Simulation summary

In$_3$Pt$_5$ (Cmmm, #65)
functional: r2SCAN meta-GGA
wavelength at the reflectance minimum: 700 nm
reflectance at the dip minimum: 56 %

Ca$_2$NiPdZn (Imm2, #44)
functional: r2SCAN meta-GGA
lowest optical-branch frequency at the BZ center (negative for an imaginary mode): 103.3 1/cm

Ba3Al2Sb4 (Pnma)
functional: r2SCAN+rVV10
average electron effective mass: 1.00 mₑ

As$_2$AuCuNa$_4$ (C2/m, #12)
functional: r2SCAN meta-GGA
maximum phonon frequency: 284 1/cm
highest long-wavelength LO phonon frequency ω$_{LO}$: 284 1/cm
average phonon frequency ⟨ω⟩: 135 1/cm
Debye temperature from the mean phonon frequency: 260 K
max. phononic bandgap width: 41 1/cm
zero-point energy: 25.2 meV/atom

Co$_2$TaZr (P2$_1$/m, #11)
functional: r2SCAN meta-GGA
maximum spin moment within an atomic sphere: 0.86 μB

Rb$_4$S$_4$Zr (P4$_2$/nmc, #137)
functional: r2SCAN+rVV10
average volume per atom: 34.1 Å3/atom

chalcopyrite silver aluminum telluride
functional: r2SCAN+rVV10
thermal expansion coefficient along the a axis at 300 K: 10.9 10⁻⁶/K
α$_b$ (300 K): 10.9 10⁻⁶/K
linear thermal expansion coefficient along the c axis at 300 K: -1.9 10⁻⁶/K

FeLaSi$_2$ (Cmcm, #63)
functional: r2SCAN meta-GGA
5d-projected local density of states at the Fermi level per eV per lanthanum atom: 0.33
4f-projected local density of states at the Fermi level per eV per lanthanum atom: 0.066
3d-projected local density of states at the Fermi level per eV per iron atom: 0.73
3p-projected local density of states at the Fermi level per eV per silicon atom: 0.13

potassium orthonitrate (Pnma, #62), n-type conduction
functional: r2SCAN + SOC
thermopower S with 1e+18 carriers/cm³ at 900 K: -566 μV/K
thermopower S with 1e+19 carriers/cm³ at 900 K: -369 μV/K
thermopower S with 1e+20 carriers/cm³ at 900 K: -182 μV/K

P6/mmm ThNi2(10-11) on R-3m Sr3P2O8(01-12), fit 2
functional: r2SCAN+rVV10
remark: this method failed a lab check: work of separation
ideal work of separation (W$_{sep}$): 1.12 J/m²

Ga$_3$GeMg$_3$NbNi$_8$ (Pm$\bar{3}$m, #221)
functional: r2SCAN meta-GGA
volumetric mass density: 7.50 g/cm³
cohesive energy E$_c$: 4.12 eV per atom
Fermi-level density of states: 0.623 per eV per atom

B$_{14}$Cl$_2$Li$_{10}$O$_{25}$ (F23, #196)
functional: r2SCAN meta-GGA
maximum phonon frequency: 1425 1/cm
highest long-wavelength LO phonon frequency ω$_{LO}$: 1425 1/cm
average phonon frequency ⟨ω⟩: 607 1/cm
Debye temperature from the mean phonon frequency: 1164 K
max. phononic bandgap width: 47 1/cm
zero-point energy: 112.8 meV/atom

AgAl$_2$LaZn (I$\bar{4}$m2, #119)
functional: r2SCAN meta-GGA
real part ε$_1$ of the complex permittivity for 633 nm light: 3.0
imaginary part of the dielectric function at 633 nm: 18

As$_2$Ni$_2$Zr (I4/mmm, #139)
functional: DFT-LDA
average volume per atom: 14.5 Å3/atom

WSi$_2$ (001) (I4/mmm)/NbAs$_2$ (20$\bar{1}$) (C2/m)
functional: r2SCAN+rVV10
ideal work of separation (W$_{sep}$): 2.34 J/m²
closest atomic contact across the interface: 2.36 angstrom
CPD: -0.440 eV

lithium tetrabromogallate (P2$_1$/c, #14), n-type conduction
functional: r2SCAN + SOC
thermopower S with 1e+18 carriers/cm³ at 600 K: -537 μV/K
thermopower S with 1e+19 carriers/cm³ at 600 K: -341 μV/K
thermopower S with 1e+20 carriers/cm³ at 600 K: -167 μV/K
thermopower S with 1e+21 carriers/cm³ at 600 K: -78 μV/K

P$_3$Ru (P$\bar{1}$, #2), Si$_{\mathrm{P}}$, site 2i at 0.16 0.78 0.34
functional: r2SCAN with HSE06 band edges
acceptor ionization energy (0/-): 0.04 eV
(0/-) level's depth below the conduction band minimum: 1.89 eV

ordered Hf$_{0.5}$Zr$_{0.5}$Ir$_2$Zn (P4/mmm, #123)
functional: r2SCAN meta-GGA
reflectance at a wavelength of 450 nm: 42 %
reflectance at a wavelength of 550 nm: 51 %
reflectance at a wavelength of 633 nm: 64 %
reflectance at a wavelength of 650 nm: 64 %

Al$_2$GeN$_4$Zn (I$\bar{4}$2m, #121), C$_{\mathrm{N}}$
functional: r2SCAN with HSE06 band edges
300 K emission peak width (FWHM) for capture of a CBM electron by the 0 charge state: 0.48 eV

ordered Hf$_{0.5}$Zr$_{0.5}$Se$_3$ (Pm, #6)
functional: r2SCAN+rVV10
elastic constant C$_{46}$: 0.6 GPa

FeRh$_2$ (I4$_1$/amd, #141)
functional: r2SCAN meta-GGA
average Bader charge of Fe: 0.68 e
average Bader charge of Rh: -0.34 e

BeCu$_2$SiTe$_4$ (I$\bar{4}$2m, #121), V$_{\mathrm{Si}}$, in the growth that favours it most
functional: r2SCAN+rVV10 with HSE06 band edges
E$_f$(q = +2, E$_F$ = E$_{VBM}$): 2.66 eV
E$_f$(q = -4, E$_F$ = E$_{VBM}$): 4.82 eV

AuCuF$_2$Pb$_2$S$_2$ (P$\bar{4}$m2, #115)
functional: HSE06 hybrid DFT
average electron effective mass: 0.38 mₑ

aluminum monoselenide (C2/m, #12)
functional: HSE06 hybrid DFT
theoretical smallest direct band-gap energy E$_g$,dir: 2.84 eV
theoretical electronic band gap E$_g$ with SOC included: 1.97 eV